Simulation summary

monoclinic ScInS$_{3}$ (space group P2$_{1}$/m, no. 11), under uniaxial strain of +1.5% in the [010] direction
functional: PET-OMat-S+D3(BJ) (machine-learned potential)
wavenumber of the lowest-lying optical phonon at the Brillouin zone centre (negative if imaginary): 29.79 cm⁻¹

tetragonal HfTiAuCu (space group P4mm, no. 99)
functional: PET-OMat-S (machine-learned potential)
wavenumber of the lowest-lying optical phonon at the Brillouin zone centre (negative if imaginary): 99.61 cm⁻¹

orthorhombic CsRbLi$_{4}$F$_{6}$ (space group Cmmm, no. 65)
functional: DFT (r2SCAN)
wavenumber of the lowest-lying optical phonon at the Brillouin zone centre (negative if imaginary): 58.12 cm⁻¹
mean high-frequency relative permittivity: 2.193
direction-averaged n(0): 1.481

tetragonal AgPt$_{2}$Ga (space group I4/mmm, no. 139)
functional: DFT-PBEsol
wavenumber of the lowest-lying optical phonon at the Brillouin zone centre (negative if imaginary): 94.50 cm⁻¹

trigonal BaSbAsO$_{6}$ (space group P312, no. 149)
functional: SevenNet-l3i5+D3(BJ) (machine-learned potential)
wavenumber of the lowest-lying optical phonon at the Brillouin zone centre (negative if imaginary): 95.66 cm⁻¹

BaSr2O3 (space group Immm)
functional: hybrid DFT (HSE06)
wavenumber of the lowest-lying optical phonon at the Brillouin zone centre (negative if imaginary): 78.86 cm⁻¹

MgTaCo2 (space group P4/mmm)
functional: hybrid DFT (HSE06)
remark: doubtful
wavenumber of the lowest-lying optical phonon at the Brillouin zone centre (negative if imaginary): 162.3 cm⁻¹

cubic MgHf$_{3}$C$_{4}$ (space group Pm$\bar{3}$m, no. 221)
functional: DFT (r2SCAN)
wavenumber of the lowest-lying optical phonon at the Brillouin zone centre (negative if imaginary): 124.9 cm⁻¹